According to r²SCAN, La3NS3 (Pnma) (absolute temperature 300 K) has a median group velocity of heat-carrying phonons along the direction of lowest thermal conductivity of 1.3 km/s and a median relaxation time of heat-carrying phonons along the lowest-κ direction of 12 ps.
At the r²SCAN+rVV10 level, SbPoCl (P63mc) (at 300 K) shows a v_median of heat carriers along the axis of largest κ of 1.1 km/s and a τ_median of heat carriers along the axis of largest κ of 9.1 ps.
According to r²SCAN+U, Mn2O4Si (Pnma) (absolute temperature 300 K) has a v_median of heat carriers along the axis of largest κ of 2.7 km/s and a τ_median of heat carriers along the axis of largest κ of 6.2 ps.
According to r²SCAN, α-quartz-type AlO4P (absolute temperature 600 K) has a κ-weighted median phonon speed of 2.7 km/s.
At the r²SCAN level, O5P2 (Fdd2) (absolute temperature 600 K) shows a median group velocity of heat-carrying phonons along the direction of lowest thermal conductivity of 1.8 km/s.
At the r²SCAN level, BaO6SbTa (P-31c) (absolute temperature 300 K) shows a median group velocity of heat-carrying phonons along the direction of lowest thermal conductivity of 1.6 km/s and a median relaxation time of heat-carrying phonons along the lowest-κ direction of 13 ps.
According to r²SCAN, gamma-BaO6P2 (absolute temperature 300 K) has a κ-weighted median phonon speed of 2.0 km/s.
According to r²SCAN+rVV10, KPrTe4 (P4/nbm) (absolute temperature 300 K) has a v_median of heat carriers along the axis of largest κ of 1.4 km/s and a τ_median of heat carriers along the axis of largest κ of 10 ps.
According to r²SCAN+rVV10, NiBSe3 (C2/m) (at 300 K) has a median group velocity of heat-carrying phonons along the direction of lowest thermal conductivity of 1.4 km/s and a median relaxation time of heat-carrying phonons along the lowest-κ direction of 82 ps.
At the r²SCAN level, B2BaO6Zn2 (P212121) (absolute temperature 300 K) shows a κ-weighted median phonon speed of 2.0 km/s.
According to r²SCAN, Ga2O6SnSr (R-3) (absolute temperature 300 K) has a v_median of heat carriers along the axis of largest κ of 2.9 km/s and a τ_median of heat carriers along the axis of largest κ of 11 ps.
According to r²SCAN, O3-CrKS2 (absolute temperature 300 K) has a median group velocity of heat-carrying phonons along the direction of lowest thermal conductivity of 1.9 km/s and a median relaxation time of heat-carrying phonons along the lowest-κ direction of 9.5 ps.